Computed values

DFT-r2SCAN run on Hf3Zr3Sn2 (space group Pmmm) finished: real part of the dielectric constant at a wavelength of 633 nm = -4.7, Im(ε) at 633 nm = 13
DFT-r2SCAN run on Nb4SiC2 (131) surface (space group #63) finished: E_surf = 2.27 J m-2
r²SCAN+rVV10 shifted to the HSE06 gap run on (NO2)RhF6 (space group #10) finished: long-wavelength index of refraction = 1.87, ion-clamped dielectric constant = 3.51, RI at 589 nm = 2.91, long-wavelength Δn = 0.385, Δn(589 nm) = 2.465, direct-transition absorption onset at α = 1 × 10⁴ cm⁻¹ = 2.09 eV
DFT-r2SCAN run on Ca3RuO6 (space group R-3) finished: √⟨u²⟩ per Cartesian component for Ca at 298 K = 0.081 Å, √⟨u²⟩ per Cartesian component for Ru at 298 K = 0.064 Å, √⟨u²⟩ per Cartesian component for O at 298 K = 0.087 Å